PBEsol predicts that CrPd5Cu2 in I4/mmm (remark: not the ground state) has a unit cell volume of 217.2 Å³ and a number of atoms in the cell of 16.
PBEsol gives hcp elemental silver a unit cell volume of 33.34 Å³ and a number of atoms in the cell of 2.